Simulation summary

Crystal, Functional, Shifted charge neutrality level (CNL) above the VBM [eV]
chalcopyrite magnesium germanium diarsenide, derived from HSE06 and from an estimate of the branch point (r2SCAN+rVV10), 0.509